Calculations on LaNi2As2 (#139) with DFT (PBEsol) yield a unit cell volume of 167.7 Å³ and a number of formula units Z of 2. Calculations on TaC (#139) with DFT (r2SCAN) yield a unit cell volume of 183.8 Å³ and a number of atoms in the cell of 16. With DFT (PBEsol), we obtain for InGa2Al2BAs6 (#8) a volume of the unit cell of 527.1 Å³ and a number of formula units Z of 2. With DFT (PBEsol), we obtain for ottemannite Sn2S3 a conventional cell volume of 457.5 Å³, a number of atoms in the cell of 20 and a volume per atom of 22.88 Å³. With DFT (r2SCAN), we obtain for pyrochlore Bi2Ir2O7 a unit cell volume (88 atoms) of 1104 Å³ and a volume per atom of 12.54 Å³. Calculations on Ni4Ga3Ge (#146) with DFT (PBEsol) yield a conventional cell volume (hexagonal axes, 24 atoms) of 292.7 Å³. Calculations on MoRh (R-3m) with DFT (r2SCAN) yield a unit cell volume (hexagonal axes) of 87.87 Å³ and a number of formula units Z of 3. Calculations on Gd3YO6 (Ia-3) with DFT (r2SCAN) yield a volume of the unit cell (Z = 8) of 1243 Å³ and a volume per atom of 15.54 Å³. With DFT (r2SCAN), we obtain for KBa4GeSe4 (#111) a conventional cell volume (Z = 4) of 1450 Å³. Calculations on KTaWO6 (P3) with r2SCANh yield a conventional cell volume of 140.2 Å³ and a number of atoms in the cell of 9. With DFT (PBEsol), we obtain for Hg5S4Se (#119) a unit cell volume (20 atoms) of 522.6 Å³ and a volume per atom of 26.13 Å³. With DFT (r2SCAN), we obtain for BaRhZn2 (#160) a volume of the unit cell (hexagonal axes, 12 atoms) of 283.3 Å³ and a volume per atom of 23.61 Å³. With DFT (PBEsol), we obtain for Mg2BeHgZn2Te6 (C2) a cell volume V of 707.6 Å³ and a number of formula units Z of 2. Calculations on Ba2Lu2O5 (#46) with DFT (PBEsol) yield a conventional cell volume (Z = 4) of 628.5 Å³. Calculations on SrPdAs (#194) with DFT (PBEsol) yield a volume of the conventional unit cell (6 atoms) of 138.5 Å³ and a volume per atom of 23.08 Å³. With PET-MAD-S 1.6 (machine-learned potential), we obtain for ZrTiSi2 (#65) a unit cell volume (8 atoms) of 130.3 Å³. Calculations on K2CaI3Br (#8) with SevenNet-l3i5+D3(BJ) (machine-learned potential) yield a cell volume V of 529.6 Å³ and a number of formula units Z of 2. With DFT (r2SCAN), we obtain for Sc4N2S3 (Pnna) a cell volume V of 617.8 Å³, a number of formula units Z of 4 and a volume per atom of 17.16 Å³. Calculations on BaCa2O3 (#71) with rigid-ion Morse (force field) yield a unit-cell volume of 190.6 Å³ and a number of formula units Z of 2. Calculations on Zn6SeSTe4 (#143) with SevenNet-l3i5 (machine-learned potential) yield a unit cell volume of 323.6 Å³ and a number of atoms in the cell of 12. With PET-OMat-S (machine-learned potential), we obtain for MnPtTe2 (#44) a unit cell volume (16 atoms) of 357.0 Å³. Calculations on Rb2NaLi2ReO6 (#12) with DFT (r2SCAN) yield a volume of the unit cell of 355.7 Å³ and a number of atoms in the cell of 24. With vdW-DF-cx, we obtain for ZnGeN2 (P-6m2) a unit cell volume of 50.50 Å³ and a number of formula units Z of 1. With hybrid DFT (HSE06), we obtain for Cu2ThTi2O7 (#12) a cell volume of 599.0 Å³ and a number of formula units Z of 4. Calculations on EuPbTe2 (#166) with PET-OMat-S (machine-learned potential) yield a volume of the conventional unit cell (hexagonal axes) of 429.6 Å³ and a number of formula units Z of 3. With DFT (r2SCAN), we obtain for Pb3SnSe2Te2 (#8) a unit-cell volume of 507.6 Å³ and a number of formula units Z of 2. With DFT (PBEsol), we obtain for CdMgSe2 (#156) a cell volume of 435.3 Å³ and a number of atoms in the cell of 16. Calculations on MgHgSn2As3P (#1) with hybrid DFT (HSE06) yield a unit cell volume of 217.5 Å³ and a number of atoms in the cell of 8. With DFT (r2SCAN), we obtain for BeO (#136) a unit cell volume of 57.12 Å³ and a number of formula units Z of 4. With hybrid DFT (HSE06), we obtain for Ca3In2O6 (#139) a volume of the unit cell (Z = 2) of 318.7 Å³ and a volume per atom of 14.49 Å³. Calculations on In4Al3P4Bi3 (R3m) with MACE-MPA-0 (machine-learned potential) yield a unit cell volume (hexagonal axes, 42 atoms) of 1212 Å³ and a volume per atom of 28.85 Å³. With DFT (r2SCAN), we obtain for K2Na2MgZn3P4 (#42) a unit cell volume of 1038 Å³ and a number of formula units Z of 4.